formula, symmetry, functional, remark, result, experiment
hexagonal HfRuC, P-62m, r2SCAN, -, ρ_calc 13.03 g/cm3; average distance from each atom to its closest neighbor 2.362 Å; cell parameter a 6.281 Å; c 3.263 Å; average Hf-site bond length (11 nearest neighbors) 2.653 Å, -
a-(HfO2)0.633(TiO2)0.256(Y2O3)0.111, -, r2SCAN+rVV10, a learned potential made the glass, volumetric mass density 7.506 g/cm3; elastic modulus (E) 135.308 GPa; mean cation coordination number 6.364; average nearest-neighbor bond length 2.118 Å; formation energy per atom (E_form) -3.678 eV per atom, -
monoclinic AgGaP2Se6, C2, r2SCAN+D3(BJ), -, ρ_calc 5.008 g/cm3; average distance from each atom to its closest neighbor 2.304 Å; cell parameter a 6.359 Å; b-axis lattice constant 11.03 Å; c 7.046 Å; lattice angle β of the conventional cell 106.8 deg, "AgGaP2Se6 (β, trigonal): density = 5.05 g/cm³ (calculated from lattice parameters, X-ray density)"
orthorhombic YInSn2, Cmmm, r2SCAN, -, ρ_calc 6.86 g/cm3; decomposition energy ΔE_d (compound minus competing phases) 49 meV per atom; atomisation energy per atom 3.71 eV per atom; D(E_F) 0.56 per eV per atom, -
Zn3CoTe5, P21, r2SCAN+rVV10, -, ρ_calc 6.25 g/cm3; decomposition energy ΔE_d (compound minus competing phases) 55 meV per atom; D(E_F) 0.10 per eV per atom, -
tetragonal K5RbOTe2, I4mm, r2SCAN, -, ρ_calc 2.952 g/cm3; average distance from each atom to its closest neighbor 2.796 Å; cell parameter a 7.643 Å; c 10.63 Å; nearest-neighbor distance averaged over Rb atoms 2.613 Å; nearest-neighbor distance averaged over K atoms 2.496 Å, -
rhombohedral Ti5Ru7Sb3, R3m, r2SCAN, -, ρ_calc 9.19 g/cm3; atomisation energy per atom 5.59 eV per atom; D(E_F) 0.605 per eV per atom, -
trigonal TiRe2O6, P-31m, r2SCAN, -, ρ_calc 9.23 g/cm3; decomposition energy ΔE_d (compound minus competing phases) 49 meV per atom; atomisation energy per atom 6.25 eV per atom, -
tetragonal MnSn4, I4/mmm, r2SCAN+rVV10, -, ρ_calc 7.02 g/cm3, -
tetragonal KPt4CdSi2, I-42m, r2SCAN, -, ρ_calc 8.38 g/cm3; atomisation energy per atom 4.64 eV per atom; D(E_F) 0.247 per eV per atom, -
SnSi4, Cmcm, r2SCAN, -, ρ_calc 3.32 g/cm3; decomposition energy ΔE_d (compound minus competing phases) 71 meV per atom; atomisation energy per atom 4.32 eV per atom, -
orthorhombic Y6ZnS4, Cmcm, r2SCAN, -, ρ_calc 4.77 g/cm3; decomposition energy ΔE_d (compound minus competing phases) -8 meV per atom; atomisation energy per atom 5.21 eV per atom; D(E_F) 0.56 per eV per atom, -
rhombohedral HgCdTeS, R3m, r2SCAN+rVV10, -, ρ_calc 6.60 g/cm3; decomposition energy ΔE_d (compound minus competing phases) 85 meV per atom; atomisation energy per atom 2.30 eV per atom, -
rhombohedral Sc2InS, R-3m, r2SCAN, -, ρ_calc 4.70 g/cm3; decomposition energy ΔE_d (compound minus competing phases) 22 meV per atom; D(E_F) 0.50 per eV per atom, -
a-La0.66Si0.25Sr0.09O1.13N0.3, -, r2SCAN+rVV10, a learned potential made the glass, volumetric mass density 5.432 g/cm3; elastic modulus (E) 78.390 GPa; mean cation coordination number 5.820; average nearest-neighbor bond length 2.362 Å; formation energy per atom (E_form) -3.067 eV per atom, -
monoclinic IrRhPt4Al4, C2/m, r2SCAN, -, ρ_calc 13.04 g/cm3; average distance from each atom to its closest neighbor 2.512 Å; cell parameter a 12.53 Å; b-axis lattice constant 4.107 Å; c 7.113 Å; lattice angle β of the conventional cell 124.6 deg, -
a-Al0.51Si0.49O0.984N0.507, -, a learned potential, -, volumetric mass density 2.827 g/cm3; atomic number density 84.218 atoms/nm³; mean cation coordination number 4.161, -
tetragonal TiPt2Ag, I4/mmm, r2SCAN, -, ρ_calc 14.67 g/cm3; average distance from each atom to its closest neighbor 2.778 Å; cell parameter a 4.009 Å; c 7.692 Å; average Ti-site bond length (12 nearest neighbors) 2.797 Å, -
orthorhombic MnCo2B4, Immm, r2SCAN, -, ρ_calc 6.69 g/cm3; decomposition energy ΔE_d (compound minus competing phases) 33 meV per atom; atomisation energy per atom 5.63 eV per atom; D(E_F) 0.30 per eV per atom, -
rhombohedral RbSr2IO6, R-3, r2SCAN, -, ρ_calc 4.86 g/cm3; decomposition energy ΔE_d (compound minus competing phases) 32 meV per atom; atomisation energy per atom 4.13 eV per atom, -
C6H4N2S4, P21/c, rVV10, -, ρ_calc 1.869 g/cm3; average distance from each atom to its closest neighbor 1.319 Å; b-axis lattice constant 6.610 Å; lattice angle β of the conventional cell 110.0 deg; average S-site bond length (first coordination sphere) 1.685 Å, -
Zr3ZnN, Cmcm, PBEsol, -, ρ_calc 7.05 g/cm3; decomposition energy ΔE_d (compound minus competing phases) -48 meV per atom; D(E_F) 0.62 per eV per atom, -
rhombohedral Ag6NiF12, R-3, r2SCAN+U, -, ρ_calc 5.78 g/cm3, -
WSb2F, Pmmn, r2SCAN+rVV10, -, ρ_calc 8.39 g/cm3; decomposition energy ΔE_d (compound minus competing phases) 311 meV per atom; atomisation energy per atom 4.26 eV per atom; D(E_F) 0.48 per eV per atom, -
monoclinic AgP3S6, P2/c, r2SCAN+rVV10, -, ρ_calc 3.02 g/cm3, -
RaYCuFeO5, P4mm, r2SCAN+U, -, ρ_calc 7.14 g/cm3; ΔH_f (incl. SOC) -2.432 eV per atom, -
a-(ZrO2)0.79(BaO)0.21, -, r2SCAN+rVV10, a learned potential made the glass, density d 5.39 g/cm3, -
orthorhombic Hf3Pb, Cmcm, PBEsol, -, ρ_calc 14.33 g/cm3; average distance from each atom to its closest neighbor 3.051 Å; cell parameter a 6.176 Å; b-axis lattice constant 10.94 Å; c 5.095 Å; average Hf-site bond length (12 nearest neighbors) 3.120 Å, -
a-(Al2O3)0.471(ZrO2)0.397(SiO2)0.132, -, r2SCAN+rVV10, a learned potential made the glass, volumetric mass density 3.918 g/cm3; elastic modulus (E) 152.846 GPa; mean cation coordination number 5.147; average nearest-neighbor bond length 1.916 Å; formation energy per atom (E_form) -3.319 eV per atom, -
orthorhombic ZnIn2SnN4, Pmn21, r2SCAN+rVV10, -, ρ_calc 6.77 g/cm3; decomposition energy ΔE_d (compound minus competing phases) 6 meV per atom; atomisation energy per atom 3.83 eV per atom, -
orthorhombic Ti3Ni2, Pmmm, r2SCAN, -, ρ_calc 6.15 g/cm3; decomposition energy ΔE_d (compound minus competing phases) 52 meV per atom; atomisation energy per atom 4.95 eV per atom; D(E_F) 0.97 per eV per atom, -
Fe46Ni39B15 amorphous alloy, -, r2SCAN, a learned potential made the glass; some cells are partly ordered, density d 7.91 g/cm3, -